Crystal	Functional	Remark	Work of separation [J/m²]
Pm-3m ScPd3(111) on C2/c Nb2O5(100)	r2SCAN+rVV10	this method failed a lab check: work of separation	1.56